First-principles data

| Crystal | Space group | Functional | Distance to the convex hull [meV atom⁻¹] | E_coh [eV/atom] | Density [g/cc] | experiment |
|---|---|---|---|---|---|---|
| aluminum sulfide (Al₂S₃) | Cc | r2SCAN | 0.0 | 4.45 | 2.28 | Al2S3 (P61): cohesive energy = 4.59 eV per atom (heats of formation); Al2S3 (wurtzite, P63mc): density = 2.55 g/cm³ |
| KMnP | P4/nmm | r2SCAN | 0.0 | 3.19 | 3.04 | - |
| K2GaCl4F | P4/mmm | r2SCAN+rVV10 | 10 | 3.52 | 2.61 | - |
| KInCl₂F₂ | P4/mmm | r2SCAN | 18 | 3.59 | 3.07 | - |